First-principles data

Crystal & Symmetry & Theory & Result \\
\hline
Ru$_{2}$SrSe$_{6}$ & P$\bar{3}$1m & vdW-DF3-opt1 & cell volume 200.7 Å³; number of atoms in the cell 9 \\
NaMgF3 & Pnma & LDA & cell volume 211.8 Å³; number of formula units Z 4; volume per atom 10.59 Å³ \\
RuRhAgAl & F-43m & GGA-PBEsol & cell volume 228.7 Å³; number of formula units Z 4 \\
CaB$_{2}$O$_{4}$-I & - & r²SCAN & cell volume 307.7 Å³; number of atoms in the cell 28 \\
AlTlI$_{4}$ & P2$_{1}$/c & r2SCAN+rVV10 & cell volume 990.7 Å³; number of atoms in the cell 24 \\
Ga$_{2}$NP & Pmc2$_{1}$ & GGA-PBE & cell volume (Z = 2) 128.0 Å³; volume per atom 16.00 Å³ \\
Ni$_{5}$Fe$_{2}$ & C2/c & r²SCAN & cell volume (Z = 4) 306.3 Å³ \\
Al$_{7}$Cu$_{6}$Ni & P2/m & BEEF-vdW & cell volume (14 atoms) 186.0 Å³ \\
NaKTeBr$_{6}$ & P312 & r²SCAN & cell volume 329.5 Å³; number of formula units Z 1 \\
In$_{3}$Mg & Pm$\bar{3}$m & GGA-PBEsol & cell volume 95.24 Å³; number of formula units Z 1; volume per atom 23.81 Å³ \\
perovskite CsCdF3 & - & GGA-PBEsol & cell volume 88.55 Å³; number of atoms in the cell 5; volume per atom 17.71 Å³ \\
LaAgAl3 & I4mm & PET-MAD-S 1.6 (machine-learned potential) & cell volume 209.2 Å³; number of formula units Z 2; volume per atom 20.92 Å³ \\
Ga$_{3}$Ag & Cmmm & r²SCAN & cell volume (8 atoms) 139.8 Å³; volume per atom 17.48 Å³ \\
TiZrSi$_{4}$ & F222 & MACE-MPA-0 (machine-learned potential) & cell volume 366.1 Å³; number of atoms in the cell 24; volume per atom 15.25 Å³ \\
Pd$_{3}$Y$_{2}$Zn & P4/mmm & r²SCAN & cell volume 113.8 Å³; number of atoms in the cell 6 \\
InGa2BN4 & P3m1 & GGA-PBE & cell volume 90.97 Å³; number of formula units Z 1 \\
Sn$_{5}$In$_{2}$Ti$_{4}$Ge & Cm & PET-OMat-S (machine-learned potential) & cell volume 499.6 Å³; number of formula units Z 2 \\
FeCrAs$_{2}$ & Pmc2$_{1}$ & GGA-PBEsol & cell volume 107.5 Å³; number of formula units Z 2; volume per atom 13.44 Å³ \\
Zn$_{3}$Mg$_{4}$O$_{7}$ & R3m & GGA-PBE & cell volume (hexagonal axes, 42 atoms) 413.7 Å³; volume per atom 9.849 Å³ \\
Li$_{2}$Si$_{2}$O$_{5}$ & I4$_{1}$/a & MACE-MPA-0 (machine-learned potential) & cell volume 1109 Å³; number of formula units Z 8; volume per atom 15.41 Å³ \\
Ti$_{8}$Si & C2/c & r²SCAN & cell volume (Z = 4) 594.7 Å³; volume per atom 16.52 Å³ \\
Au$_{3}$Ba$_{2}$ & R$\bar{3}$m & r²SCAN & cell volume (hexagonal axes, 15 atoms) 481.1 Å³ \\
Si$_{8}$C$_{7}$Ge & Pm & PET-OMAD-S (machine-learned potential) & cell volume (Z = 1) 182.1 Å³ \\
TaHfSr$_{2}$O$_{6}$ & P2$_{1}$/c & r2SCAN+rVV10 & cell volume 264.8 Å³; number of formula units Z 2; volume per atom 13.24 Å³ \\
Ni$_{3}$CoB$_{4}$ & Pm & PET-OMat-S (machine-learned potential) & cell volume (Z = 1) 63.70 Å³ \\
Sc3Ni3Al4 & Im-3m & r²SCAN & cell volume 656.4 Å³; number of formula units Z 4 \\
Zr$_{2}$SSe$_{3}$ & Pmn2$_{1}$ & PET-OMAD-S+D3(BJ) (machine-learned potential) & cell volume 269.5 Å³; number of formula units Z 2 \\
V2RuSi6 & Fddd & r²SCAN & cell volume 900.0 Å³; number of formula units Z 8 \\
ZrSiS$_{4}$ & Cmmm & LDA & cell volume (12 atoms) 228.2 Å³; volume per atom 19.02 Å³ \\
Sn3SSeTe & P3m1, no. 156 & r²SCAN & cell volume 170.5 Å³; number of atoms in the cell 6 \\
PdPtSe2 & P-3m1 & GGA-PBE & cell volume 76.66 Å³; number of formula units Z 1; volume per atom 19.17 Å³ \\
TiHfN$_{2}$ & Pmma & r²SCAN & cell volume 85.23 Å³; number of formula units Z 2 \\